Computed values

Compound, Theory, Unit cell volume (4 atoms) [Å³]
lonsdaleite-type tin, GFN1-xTB (tight binding), 138.1